Computed values

formula  symmetry  functional  net magnetic moment [μB per formula unit]
SrCuAsF7  P21/c  r2SCAN+rVV10  0.00